Calculated properties

We ran r²SCAN+rVV10 on the (40-1) surface of monoclinic Ta4PdCo2Se12 (C2/m) (non-spin-polarized) and found that its electron work function is 5.27 eV.